Simulation summary

| Formula | Symmetry | Case | Method | Remark | Result |
|---|---|---|---|---|---|
| POCl3 | Pmn21, #31 | - | MVS | doubtful | reciprocal of the direction-averaged inverse hole effective mass 2.912 mₑ |
| Lu2AlNbO7 | Cm, #8 | +0.8% (001) biaxial strain | LAK | - | reciprocal of the direction-averaged inverse hole effective mass 3.615 mₑ; E_strain 1.050 meV atom⁻¹; average in-plane stress (tensile positive) 1.841 GPa |
| C7H5NO5 | P-1, #2 | - | vdW-DF-cx | - | reciprocal of the direction-averaged inverse hole effective mass 3.045 mₑ |
| MgTl2Cl4 | C2/m, #12 | - | r2SCAN+SOC | - | reciprocal of the direction-averaged inverse hole effective mass 1.061 mₑ |
| N | P63/mmc, #194 | at 0.5 gigapascals | r2SCAN+D3(BJ) | doubtful: two programs disagree under rev-vdW-DF2 | reciprocal of the direction-averaged inverse hole effective mass 2.732 mₑ |
| TiGeO4 | I-4m2, #119 | -1.2% (001) biaxial strain | r2SCAN | - | reciprocal of the direction-averaged inverse hole effective mass 2.123 mₑ |
| BaCaPd2O6 | Amm2, #38 | - | r2SCAN | doubtful | reciprocal of the direction-averaged inverse hole effective mass 2.935 mₑ |
| Rb2SnZn2Te4 | C2/m, #12 | - | SCAN+rVV10 | doubtful | reciprocal of the direction-averaged inverse hole effective mass 0.724 mₑ |
| NaBaP | F-43m, #216 | - | PBEsol | doubtful | reciprocal of the direction-averaged inverse hole effective mass 1.302 mₑ |
| Fr2S3 | Cmc21, #36 | - | PBEsol | - | reciprocal of the direction-averaged inverse hole effective mass 3.099 mₑ; shear modulus (VRH average) 5.92 GPa; Young's modulus E in the Hill approximation 15.28 GPa; Γ-point frequency of the computational cell's topmost phonon branch 459.9 cm-1; Poisson's ratio (Voigt–Reuss–Hill average) 0.292; longitudinal sound velocity v_l (polycrystalline) 1.971 km/s |
| AuNCO | Cmcm, #63 | - | optB86b-vdW+U | doubtful | reciprocal of the direction-averaged inverse hole effective mass 0.490 mₑ |
| K2CaPbI6 | Fm-3m, #225 | - | MS-B86bl | doubtful | reciprocal of the direction-averaged inverse hole effective mass 1.174 mₑ |